Calculated properties

Formula  Symmetry  System  Functional  Remark  Result
ZnRhLa2C  P4/mmm, #123  -  PET-MAD-S 1.6 (machine-learned potential)  -  min. optical phonon freq. at Γ (imag. as negative) 29.00 cm-1
DyLiS2  R-3m, #166  -  HSE  4f levels left out  calculated Eg (direct) 3.94 eV
YAu4Al8Si  I4/mmm  -  r²SCAN  -  absorption cross section per unit volume of a small sphere in water from 400 to 700 nm 15 μm²/μm³; absorption cross section per unit volume of a small sphere in water from 700 to 1350 nm 7.7 μm²/μm³
rhombohedral Pd20Te7(01-12)/cubic Ge(100)  -  -  r²SCAN+rVV10  this method failed a lab check: work of separation  interface separation energy 1.97 J/m²
Pt2RuMg8  Immm, #71  -  r²SCAN  -  mean atoms-in-molecules (AIM) charge on Mg 1.49 e; mean atoms-in-molecules (AIM) charge on Ru -4.57 e; mean atoms-in-molecules (AIM) charge on Pt -3.68 e
amorphous Si53Mg24B23 oxynitride with 15% N  -  -  r²SCAN with HSE06's shift  a learned potential made the glass  calculated optical band gap Eg from the Tauc plot 6.125 eV; refractive index n at λ = 633 nm 1.586
TcI3Br  P21/m  -  r²SCAN+rVV10 shifted to the HSE06 gap  -  refractive index for 589 nm light polarised at an angle of 37° to the a-axis 3.48; index of refraction at 40° to the b-axis for a wavelength of 589 nm 3.53; index of refraction at 50° to the b-axis for a wavelength of 589 nm 3.80
Mo2CrO6  P42/mnm, #136  -  HSE  -  largest local moment 2.32 μB; magnetic polarization J 0.00 T; energy of the lowest non-ferromagnetic order relative to the ferromagnetic state -20 meV per magnetic atom
Ga4NAs3  Cm, #8  at 10 GPa  rSCAN  -  N(E) within ~0.2 eV of EF 0.023 states/eV per atom
ZnZr2ScN  P4/mmm, #123  -  r²SCAN  -  ρλ product along the least favorable axis 16.5 ×10⁻¹⁶ Ω m²
YSc2Pd4Zn  R-3m  -  r²SCAN  -  N(E) within ~0.2 eV of EF 0.652 states/eV per atom
Sc8CoPd2  C2/m  -  r²SCAN  -  cobalt site moment -1.16 μB
AlGa2Sb3  I-4m2, #119  uniaxial strain ∥ [100]: +2.4%  GGA-PBEsol  -  strain-induced change in total energy 3.851 meV per atom; uniaxial stress (+ tensile, − compressive) 1.799 GPa
(10-1) Mo2La3O10 surface  P1, #1  O termination above O and O and, on the other side, O termination above 2 O  r²SCAN+U  -  average surface formation energy 0.58 J/m²; mean tensile surface stress averaged over in-plane directions 1.6 N/m
zircon-type LuVO4  I41/amd  -  vdW-DF3-opt2  -  enthalpy of formation -3.2 eV per atom
GaP–Al0.6875Ga0.3125P heterointerface, (001) orientation, at the in-plane lattice constant of GaP  -  -  HSE06+SOC  -  conduction band step from GaP to Al0.6875Ga0.3125P -0.418 eV; valence band step from Al0.6875Ga0.3125P to GaP 0.402 eV; calculated Eg(GaP) 2.218 eV; calculated Eg(Al0.6875Ga0.3125P) 2.203 eV
KCa4B3O9  Ama2, #40  positive charge carriers (holes)  r²SCAN+SOC  The holes are so heavy that they may hop rather than move in bands, which the calculation assumes  maximum PF/τ at 300 K 5.8 ×10¹⁰ W/(m K² s); maximum PF/τ at 600 K 5.6 ×10¹⁰ W/(m K² s); maximum PF/τ at 900 K 4.7 ×10¹⁰ W/(m K² s)
Zn4CdTe4S  Imm2, #44  -  HSE06+SOC  -  intrinsic electrical conductivity in the a direction divided by the relaxation time at 900 K 5.2e-05 ×10¹⁸ per Ω m s; undoped electrical conductivity over relaxation time along the b axis at 900 K 3.8e-05 ×10¹⁸ per Ω m s; intrinsic σ/τ along c at 900 K 4.5e-05 ×10¹⁸ per Ω m s
CeNaO2  I41/amd, #141  -  HSE  -  calculated Eg (direct) 2.56 eV
TaGe2  P6222, #180  -  r²SCAN  -  mean phonon frequency ⟨ω⟩ for Ta atoms 133 cm-1; mean phonon frequency ⟨ω⟩ for Ge atoms 181 cm-1
Mo2Ti3  R-3m, #166  -  HISS  -  bulk modulus B 179 GPa
Bi2ErO4I  P4/mmm, #123  -  HSE  -  optical permittivity ε_opt 5.67; optical index n 2.38; birefringence 0.172; electronic zero-frequency reflectivity R(0) 0.167; electronic polarizability αe 21.2 Å³ per formula unit
4H SiC(11-20)/hexagonal AlN(11-20)  -  -  r²SCAN+rVV10  -  interface separation energy 4.67 J/m²; minimum distance across the interface d_min 1.82 Å; interface dipole potential step ΔV 1.71 eV
a-In16.8Sn13.8Ga6.7O62.8  -  -  r²SCAN with HSE06's shift  a learned potential made the glass  refractive index n at λ = 633 nm 2.075